We ran optB88-vdW on Co2Al3 (P-3m1) and found that its volume of the conventional unit cell is 67.96 Å³, its number of formula units Z is 1 and its volume per atom is 13.59 Å³. When Ba3Sr2Ag3 (Cmcm) is calculated with r²SCAN, the volume of the conventional unit cell is 1283 Å³ and the number of formula units Z is 4. When HgMnS2 (P3m1) is calculated with MACE-MPA-0 (machine-learned potential), the volume of the conventional unit cell is 198.5 Å³, the number of atoms in the cell is 8 and the volume per atom is 24.82 Å³. When EuSe2 (I4/mmm) is calculated with MACE-MPA-0 (machine-learned potential), the volume of the conventional unit cell (12 atoms) is 305.7 Å³ and the volume per atom is 25.48 Å³. We ran GGA-PBEsol on Ti7V (P-6m2) and found that its volume of the conventional unit cell (8 atoms) is 130.2 Å³. When NaLi11Cu6Sn6 (P3m1) is calculated with r2SCAN+rVV10, the volume of the conventional unit cell is 372.7 Å³ and the number of formula units Z is 1. We ran rVV10 on W3Te5S (Cm) and found that its volume of the conventional unit cell is 460.6 Å³, its number of atoms in the cell is 18 and its volume per atom is 25.59 Å³. We ran WC on B2SbAs (Cm) and found that its volume of the conventional unit cell is 383.9 Å³ and its number of formula units Z is 6. We ran GGA-PBEsol on Co2Pd3Si10 (Immm) and found that its volume of the conventional unit cell (30 atoms) is 430.0 Å³. When Mo2CrMn (Fm-3m) is calculated with r²SCAN, the volume of the conventional unit cell is 213.1 Å³ and the number of formula units Z is 4. When CsCdSb (P63/mmc) is calculated with PET-OMAD-S+D3(BJ) (machine-learned potential), the volume of the conventional unit cell is 220.4 Å³, the number of formula units Z is 2 and the volume per atom is 36.73 Å³. We ran r2SCAN+rVV10 on VTi2Se4Te2 (C2/m) and found that its volume of the conventional unit cell is 421.2 Å³ and its number of atoms in the cell is 18.